Calculated properties

Crystal, Space group, Theory, Formation energy [eV per atom]
ScAl4Sb2P3, "P1, No. 1", DFT-r2SCAN, -0.6
cadmium zinc tin nitride (CdZn2Sn3N6), "P31m, No. 157", r2SCAN+rVV10, 0.0
intermetallic Cu8Zn, "I4/mmm, No. 139", DFT-r2SCAN, 0.0
CaPtCl6, C2/c, r2SCAN+rVV10, -1.5
CaMg2Ga2N4, Cm, r2SCAN+SOC, -0.8
Pt2InSbSe2, P21, DFT-r2SCAN, -0.6
sodium plutonium bromide (NaPu4Br10), "I4/m, No. 87", r2SCAN+U, -1.9
magnesium titanium nitride (Mg6Ti2N), "P-3m1, No. 164", DFT-r2SCAN, -0.5